At the r2SCAN+rVV10 shifted to the HSE06 gap level, monoclinic Sr₂ZnBiP [P2₁/m, no. 11] shows a refractive index along the b axis at 589 nm of 4.30, a n at 589 nm along the indicatrix axis 8° from the crystallographic c axis of 3.74 and a refractive index at 589 nm nearly normal to the bc plane of 4.25. According to r2SCAN+rVV10 shifted to the HSE06 gap, monoclinic CsVOBr₄ [C2, no. 5] has a refractive index along the b axis at 589 nm of 1.95, a n at 589 nm along the indicatrix axis 32° from the crystallographic c axis of 2.52 and an index of refraction at 589 nm along a principal axis tilted 13° from a of 2.75. At the r2SCAN+rVV10 shifted to the HSE06 gap level, triclinic C₁₂H₈FN₃ [P1̄, no. 2] shows an index of refraction at 589 nm for light polarized almost perpendicular to the ac-plane of 1.55, an index of refraction at 589 nm along a principal axis tilted 29° from a of 2.06 and a n at 589 nm along the indicatrix axis 36° from the crystallographic c axis of 2.39. According to r2SCAN+rVV10 shifted to the HSE06 gap, C15H7NO3S [P-1] has a n(589 nm) at 18° from the b axis of 1.59, an index of refraction at 589 nm along a principal axis tilted 16° from a of 2.28 and a n at 589 nm along the indicatrix axis 35° from the crystallographic c axis of 2.88. At the r2SCAN+U shifted to the HSE06 gap level, monoclinic BiMnO(PO₄) [P2₁/c, no. 14] shows a n at 589 nm along the indicatrix axis 44° from the crystallographic c axis of 1.92, a refractive index along the b axis at 589 nm of 1.95 and an index of refraction at 589 nm along a principal axis tilted 21° from a of 1.96. According to r2SCAN+rVV10 shifted to the HSE06 gap, orthorhombic LiBaLaS₃ [Pnma, no. 62] has a n (E ∥ a, λ = 589 nm) of 2.45, a refractive index along the b axis at 589 nm of 2.42 and a refractive index n in the crystallographic c direction at λ = 589 nm of 2.45. At the r2SCAN+U shifted to the HSE06 gap level, triclinic Fe₉Ti₇O₂₄ [P1, no. 1] shows a n(589 nm) at 44° from the b axis of 2.14, a n at 589 nm along the indicatrix axis 40° from the crystallographic c axis of 2.31 and a n(589 nm) at 48° from the b axis of 2.38. At the r2SCAN shifted to the HSE06 gap level, rhombohedral Rb₄Y₃PuO₈ [R3̄m, no. 166] shows a refractive index at 589 nm (E ⊥ c) of 1.99 and a refractive index n in the crystallographic c direction at λ = 589 nm of 1.91.